crystal, space group, theory, remark, result
W5Cu, "P4/mmm, tetragonal", r²SCAN+SOC, -, volume of the unit cell 91.43 Å³; number of atoms in the cell 6
RuCu, "P4/nmm, tetragonal", DFT (PBEsol), -, volume of the unit cell (Z = 2) 50.10 Å³
Ba3Nb4O12, Im-3m, DFT (r2SCAN), -, volume of the unit cell (38 atoms) 532.0 Å³
MgY3C, "Pm-3m, cubic", MACE-MPA-0 (machine-learned potential), -, volume of the unit cell (5 atoms) 122.6 Å³
SnGeTe2, "P2_1/m, monoclinic", r²SCAN+rVV10, -, volume of the unit cell 242.9 Å³; number of formula units Z 2
TiRu2NbO8, "Cmmm, orthorhombic", DFT (PBEsol), doubtful, volume of the unit cell (Z = 2) 257.7 Å³
potassium lutetium sulfide (KLuS2), "P-3m1, trigonal", mBEEF, -, volume of the unit cell 100.5 Å³; number of atoms in the cell 4
VCo3, P63/mmc, BEEF-vdW, -, volume of the unit cell 268.6 Å³; number of atoms in the cell 24